First-principles data

| Crystal | Space group | Method | Result |
|---|---|---|---|
| Cd1 Mg2 S4 Zn1 | I$\bar{4}$ | LDA+U | unit cell volume 344.4 Å³; number of formula units Z 2 |
| Hf3 Nb1 Rh12 | Im$\bar{3}$m | PBEsol | unit cell volume 467.5 Å³; number of formula units Z 2 |
| Sn1 Ti3 | Cmcm | r²SCAN | unit cell volume 288.8 Å³; number of formula units Z 4 |
| Nb1 Te5 | P2$_1$/m | r2SCAN+D4 | unit cell volume (24 atoms) 782.2 Å³ |
| Hf1 Pt2 | Pnma | r²SCAN | unit cell volume (12 atoms) 202.1 Å³ |
| Ni2 Sb1 Zr1 | P6$_3$/mmc | AM05 | unit cell volume 123.6 Å³; number of formula units Z 2; volume per atom 15.45 Å³ |
| Mg1 N4 Sc2 Zr1 | I$\bar{4}$2m | r2SCAN+D3(BJ)-ATM | unit cell volume (16 atoms) 228.4 Å³ |
| O3 Sn1 V1 | P4mm | r2SCAN+rVV10 | unit cell volume 65.75 Å³; number of formula units Z 1; volume per atom 13.15 Å³ |
| Ag1 Na1 Te1 | Cmme | PBEsol | unit cell volume (12 atoms) 367.1 Å³ |
| RhGa3 | P42/mnm | PET-MAD (a learned potential that was trained on r2SCAN), at its own relaxed structure and not DFT's | unit cell volume (Z = 4) 278.9 Å³ |
| scheelite-type AgTcO$_4$ | - | r²SCAN | unit cell volume (Z = 4) 324.7 Å³ |
| Lu4 O9 Sr3 | R32 | r²SCAN | unit cell volume (hexagonal axes, 48 atoms) 735.1 Å³; volume per atom 15.31 Å³ |
| Li3VO4 | I4/mmm | PET-OMat-S (machine-learned potential) | unit cell volume 135.4 Å³; number of atoms in the cell 16 |
| Au5 Mg1 Sr1 | I$\bar{4}$m2 | PET-OMAD-S (machine-learned potential) | unit cell volume (14 atoms) 272.8 Å³ |
| In6 N5 P1 | Cm | PBEsol | unit cell volume (24 atoms) 405.2 Å³ |
| Cr1 In2 O6 | I$\bar{4}$2m | r²SCAN | unit cell volume (18 atoms) 222.0 Å³; volume per atom 12.33 Å³ |